When La₄B₂N₅ (C2/m) is calculated with optB86b-vdW, the unit cell volume (22 atoms) is 325.2 Å³.